Computed values

[G₀W₀@HSE06] FeNbTe3 in P2_1/m, start: HSE06: exchange splitting of the conduction band minimum from G0W0 on top of HSE06 = 0.00 eV, exchange splitting of the valence band maximum from G0W0 on top of HSE06 = 0.00 eV